Within DFT-HSE06, CeBaLiS₃ (space group No. 63) is found to have a calculated least direct gap of 2.52 eV. Within r2SCAN+rVV10, Ba₃As₂S₈ (space group No. 166) is found to have a calculated least direct gap of 1.25 eV.